[r2SCAN] rubidium hexafluorohafnate(IV) (Rb2HfF6) [P-3m1]: density = 4.99 g/cm³, energy above competing phases = -21 meV/atom, cohesive energy = 5.16 eV/atom
[r2SCAN+rVV10] lead tantalum oxide (PbTaO4) [I-42d]: density = 8.93 g/cm³, energy above competing phases = 338 meV/atom, cohesive energy = 5.83 eV/atom